compound  symmetry  system  method  remark  result
BrF$_{4}$I$_{3}$Sn$_{4}$  Cm, monoclinic  -  r2SCAN+rVV10  -  mean first-shell distance at the Sn site 2.144 Å
Br$_{2}$IMnRb  P2$_{1}$/m, monoclinic  -  r2SCAN+U+rVV10 shifted to the HSE06 gap  -  refractive index in the long-wavelength limit 1.82; high-frequency relative permittivity 3.32; real part of the complex refractive index at 589 nm 1.87; double refraction at long wavelengths 0.045; birefringence Δn at 589 nm 0.053; V-number 26
BaTi5O11  P21/c  F on O's site, site 4e at 0.21 0.57 0.67  r2SCAN with HSE06 band edges  further charges may be stable  unpaired electron count at charge +1 0.00; unpaired electron count at charge 0 1
LiMoS2  P-1  -  HSE06  -  calculated electronic band gap 1.62 eV
Pb3(AsO4)2  P21/c  -  r2SCAN  -  As-site V$_{zz}$ 4.00 ×10²¹ V/m²; As-site field-gradient asymmetry parameter 0.73; magnitude of C$_{Q}$(As) 30.1 MHz; highest zero-field quadrupole resonance frequency of the As nuclei 16.3 MHz
Ga$_{2}$Hf  I4$_{1}$/amd, tetragonal  -  r2SCAN  -  Hf RMS displacement per axis at 298 K 0.066 Å; Ga RMS displacement per axis at 298 K 0.083 Å
AsMnNi$_{14}$  P4/mmm, tetragonal  -  r2SCAN  -  partial DOS of Mn 3d states at E$_{F}$ per eV and Mn atom 0.32; partial DOS of Ni 3d states at E$_{F}$ per eV and Ni atom 1.22; partial DOS of As 4s states at E$_{F}$ per eV and As atom 0.089; partial DOS of As 4p states at E$_{F}$ per eV and As atom 0.27
Ti2Co3Ir3  Pmmm  -  r2SCAN  -  shear modulus G 127 GPa; E-modulus 318 GPa; Poisson's ratio ν 0.26; mass density 13.4 g/cc; bulk modulus 218 GPa; elastic anisotropy (universal index) 0.74
trigonal silicon ditelluride (0001)/rhombohedral gallium oxide (0001)  -  -  r2SCAN+rVV10  this method failed a lab check: work of separation  work of separation 0.43 J/m^2
LiNSr  P4$_{2}$/mmc, tetragonal  -  PBEsol, on the structure from B3LYP, of the electrons alone, at long wavelengths  -  index of refraction (GGA-PBEsol) 2.612; optical birefringence from the PBEsol functional 0.283
Cl$_{8}$FeTl$_{5}$  F-43m, cubic  -  r2SCAN+U+rVV10  -  E$_{hull}$ 87 meV/atom; mass density 4.67 g/cc; formation enthalpy with spin-orbit coupling -1.008 eV atom⁻¹
hexagonal pentatitanium trisilicide (10-10)/cubic lead sulfide (110)  -  -  r2SCAN+rVV10  this method failed a lab check: work of separation  work of separation 2.58 J/m^2
O$_{9}$V$_{2}$Zn$_{4}$  P2$_{1}$, monoclinic  -  r2SCAN  -  max. EO coefficient r$_{ij}$ 2.06 pm/V; maximum electro-optic figure of merit n³r 17.8 pm/V; largest electro-optic n³r normalised to the permittivity along the field 1.30 pm/V
Al$_{2}$Zn$_{3}$  R-3m, rhombohedral  -  r2SCAN  -  g(E$_{F}$) 0.29 per eV per atom
scheelite-type CsO$_{4}$Tc  I4$_{1}$/a, tetragonal  -  r2SCAN  -  average Bader volume of Cs 36.1 Å^3; average Bader volume of Tc 11.3 Å^3; average Bader volume of O 19.6 Å^3
B$_{2}$Ni$_{5}$Pd$_{10}$  I4/m, tetragonal  double counting: fixed, bands: pbesol, kelvin: 600  PBEsol+DMFT at 600 K with a fixed double counting  -  minimum of the magnetic-ion character at the VBM and at the CBM (DMFT, 0 if gapless or if the gap is set by a wide band) 0.00 %
O$_{6}$Pb$_{2}$SnTi  P4mm, tetragonal  -  r2SCAN  -  electron effective mass 0.51 m_0
TlPbInCl6  P312  -  HSE06  -  calculated smallest direct gap 4.12 eV; calculated E$_{g}$ (with SOC) 3.83 eV; calculated smallest same-k valence-to-conduction gap with SOC 3.96 eV
B$_{2}$CS  I-42d, tetragonal  vacancy on the S sublattice (VS)  r2SCAN with HSE06 band edges  further charges may be stable  zero-phonon energy for electron capture at a centre of charge +1 1.34 eV; Franck-Condon shift d$_{FC}$ for capture of an electron by a center of charge +1 0.22 eV; average vibrational quantum for electron capture by a centre of charge +1 74 meV; Huang–Rhys factor S (lower bound, electron capture, q = +1) 3.0; configuration-coordinate crossing-point barrier for electron capture by the +1 charge state 1.40 eV; PL peak position for radiative electron capture by the +1 charge state 1.11 eV
C$_{20}$H$_{12}$FeN$_{8}$Pd(001) surface  P-1, triclinic  outermost layer 2 H, subsurface N, from the bulk band edges  r2SCAN+rVV10  -  E$_{vac}$ − E$_{VBM}$ 5.00 eV
NpO$_{6}$Sr$_{2}$Zr  C2/m, monoclinic  -  r2SCAN+U  -  volume per atom 15.0 Å3/atom
AlCTa$_{2}$ MAX phase(10-10) surface  -  outermost layer Ta$_{2}$Al, subsurface Ta$_{2}$Al and, on the other side, outermost layer 2 C, subsurface Ta$_{2}$Al  r2SCAN  -  average surface energy of the two slab faces 3.01 J/m^2; average tensile surface stress (τ$_{11}$ + τ$_{22}$)/2 1.7 N/m
SSnY$_{2}$  R3m, rhombohedral  -  r2SCAN  -  3p orbital population per S atom (occupied states) 4.5; S 3p-band center vs. E$_{F}$ (occupied states) -5.32 eV
Ti3AlB4  P-6m2  -  PBEsol  -  bulk modulus 191 GPa